{"formula": "Ag1 N1 Ni3", "sg": "#221", "xc": "r²SCAN+SOC", "total magnetic moment [μB per formula unit]": 1.15}
{"formula": "K1 N9 O2 Zr10", "sg": "#164", "xc": "r2SCAN", "total magnetic moment [μB per formula unit]": 0.00}
{"formula": "Co1 In1 Ni1", "sg": "#194", "xc": "PW91", "remark": "another spin order may be lower", "total magnetic moment [μB per formula unit]": 0.96}
{"formula": "Ba2 C5 N10 Y2", "sg": "#12", "xc": "PBEsol", "total magnetic moment [μB per formula unit]": 0.00}
{"formula": "full-Heusler Co2VSi", "xc": "r2SCAN", "total magnetic moment [μB per formula unit]": 3.0}
{"formula": "Au7 Co3", "sg": "#12", "xc": "PBEsol", "remark": "another spin order may be lower", "total magnetic moment [μB per formula unit]": 5.48}
{"formula": "Al1 Ga1 P2", "sg": "#160", "xc": "r2SCAN", "total magnetic moment [μB per formula unit]": 0.00}
{"formula": "Co7 Ir5", "sg": "#156", "xc": "HSE06", "remark": "not the ground state", "total magnetic moment [μB per formula unit]": 16.98}
{"formula": "Cu7 Nb1", "sg": "#225", "xc": "r2SCAN", "total magnetic moment [μB per formula unit]": 1.85}
{"formula": "Ac2 Ga1 Rb1 Se5", "sg": "#140", "xc": "HSE06", "total magnetic moment [μB per formula unit]": 0.00}
{"formula": "BiAlRuTe5", "sg": "Pnma", "xc": "r²SCAN+rVV10", "total magnetic moment [μB per formula unit]": 0.00}
{"formula": "Cl6 Cs1 Pu1 Zn1", "sg": "#149", "xc": "r²SCAN+U", "total magnetic moment [μB per formula unit]": 5.00}
{"formula": "Na4CuNiS4", "sg": "P-1", "xc": "r2SCAN", "total magnetic moment [μB per formula unit]": 0.00}
{"formula": "F7 Mn1 Ru1", "sg": "#156", "xc": "r²SCAN+U", "total magnetic moment [μB per formula unit]": 2.00}
{"formula": "Ta5C2PS2", "sg": "P3m1", "xc": "r2SCAN", "total magnetic moment [μB per formula unit]": 0.00}
{"formula": "As1 Cd2 Ge2 P3", "sg": "#7", "xc": "r2SCAN", "total magnetic moment [μB per formula unit]": 0.00}